First-principles data

Mo₂STe₃ (P-3m1), P3m1 ordering, 14% unlike pairs / MS1 (remark: doubtful: it includes the strain energy of another functional's geometry) / total energy with respect to the P3m1 configuration with 22% unlike-atom pairs: 3.347 meV atom⁻¹